First-principles data

* Zn3AsIBr2 (space group Pm): r2SCAN+rVV10 shifted to the HSE06 gap theoretical onset above band gap 0.30 eV, onset of direct absorption at 10 per μm 3.64 eV, direct absorption at 589 nm 0.00 per μm, efficiency of an ideal solar cell 0.5 μm thick by direct absorption 9.7 %
* RbAc2CuS4 (space group Cmcm): r2SCAN+rVV10 volume 28.2 Å³ per atom
* BiGaRuO6 (space group P42nm), absolute temperature 300 K: DFT (r2SCAN) frequency below which heat is carried in 100 nm grains (50%) 92 cm-1, frequency below which heat is carried in 100 nm grains (90%) 222 cm-1
* CaMg2Zn (space group P4/nmm): DFT (r2SCAN) interband ε2 (3 eV) 4.0, interband ε2 (5 eV) 2.2
* non-crystalline germanium-arsenic-tellurium-sulfur (7 at.% Ge, 7 at.% As, 63 at.% Te and 23 at.% S): r2SCAN+rVV10 (remark: a learned potential made the glass; the alloy has partly unmixed; this method failed its lab check; its conductivities tend to be low) Allen-Feldman thermal conductivity (100 K) 0.131 W/(m K), Allen-Feldman thermal conductivity (150 K) 0.136 W/(m K), Allen-Feldman thermal conductivity (200 K) 0.138 W/(m K), Allen-Feldman thermal conductivity (250 K) 0.139 W/(m K), Allen-Feldman thermal conductivity (400 K) 0.141 W/(m K), Allen-Feldman thermal conductivity (500 K) 0.141 W/(m K)
* SrLaBi2S6 (space group P21/c), (010) surface plane, S-terminated, with S (out of BiS), Bi (out of BiS) and S beneath, from the bulk band edges: hybrid DFT (HSE06) surface ionization energy 5.20 eV
* Ac2RuO6H (space group P21/c): DFT (r2SCAN) energy above hull 39 meV/atom, cohesive energy 5.70 eV/atom, density 7.62 g/cm³, formation energy with spin-orbit coupling -2.426 eV/atom
* vertical BN/arsenene heterostructure of monolayers: r2SCAN+rVV10 with HSE06 band edges electron barrier from the lower sheet into the upper 2.44 eV
* ScIrCo2 (space group P4/mmm), on the lattice of ScIrRh2: HSEsol theoretical band gap 0.00 eV
* Rb2Ba3Cu2Sb2S10 (space group C2/m), holes: r2SCAN + spin-orbit coupling (remark: The undoped crystal's own electrons and holes change the coefficient by 10 μV/K or more up to 10¹⁸ per cm³ at 900 K, and the second set's often at heavier doping and lower temperature too. Those values hang on the gap, and on giving electrons and holes the same relaxation time. r2SCAN usually makes a gap too narrow) Seebeck coefficient at 600 K (doping 1e+18 per cm³) 712 μV/K, Seebeck coefficient at 600 K (doping 1e+19 per cm³) 513 μV/K, Seebeck coefficient at 600 K (doping 1e+20 per cm³) 314 μV/K, Seebeck coefficient at 600 K (doping 1e+21 per cm³) 112 μV/K
* ordered Hf0.5Ti0.5Te2 (space group P2/m): optB88-vdW volume 30.1 Å³ per atom
* rhombohedral aluminium fluoride, Ti_Al: r2SCAN with HSE06 band edges zero phonon line (hole capture at charge 0) 5.33 eV, relaxation energy (hole capture at charge 0) 1.62 eV, mean phonon energy (hole capture at charge 0) 81 meV, lower bound on the Huang Rhys factor (hole capture at charge 0) 19.9, emission peak if radiative (hole capture at charge 0) 3.71 eV
* TiCrRuAl (space group F-43m): r2SCAN shifted to the HSE06 gap direct absorption at 589 nm 64 per μm, efficiency of an ideal solar cell 0.5 μm thick by direct absorption 21.5 %
* silver neptunyl(V) selenite (AgNpO2(SeO3)) (space group P-1): r2SCAN+U other spins edge below the valence band top 0.12 eV, other spins edge above the conduction band bottom 0.37 eV
* Sc13Mg2 (space group P-1): DFT (r2SCAN) field gradient Vzz (Mg) 0.52 ×10²¹ V/m², field gradient's asymmetry (Mg) 0.33, quadrupole coupling size (Mg) 2.51 MHz, highest NQR line (Mg) 0.739 MHz
* α-SnS (space group Pnma), +1.5% biaxial strain in the (001) plane: hybrid DFT (HSE06) lowest optical phonon at the zone centre (negative if imaginary) 35.36 cm⁻¹
* Mg2Sn2GeO8 (space group C2/m), (100) surface plane, t_film = 10.0 Å: hybrid DFT (HSE06) theoretical band gap 4.38 eV
* Bi(SO3)F (space group P21/m): DFT (r2SCAN) (remark: has imaginary modes) most imaginary phonon frequency -42 cm-1, highest phonon frequency 1038 cm-1, highest longitudinal phonon frequency at gamma 1038 cm-1
* Cu3In (space group C2/m), spin-unpolarized: DFT (r2SCAN) volume 14.8 Å³ per atom
* Cs3AmF8 (space group I4/mmm): DFT (r2SCAN) electrons per atom (filled shells, F 2p) 5.5, band centre from the valence band top (filled shells, F 2p) -1.90 eV
* FeCo2Pd6 (space group C2/m): DFT (r2SCAN) formation energy -0.05 eV per atom
* Mg2InSbO6 (space group R3): DFT (r2SCAN) shear modulus 88 GPa, Young's modulus 224 GPa
* ScTaCoRu (space group F-43m): r2SCAN + spin-orbit coupling orbital moments (spins along a, Sc) -0.010 μB, orbital moments (spins along a, Ta) 0.013 μB, orbital moments (spins along a, Co) 0.061 μB, orbital moments (spins along a, Ru) 0.005 μB
* Sc2S (space group P4/nmm), (100) surface, 10.8 Å film: DFT (PBEsol) surface energy 1.27 J/m²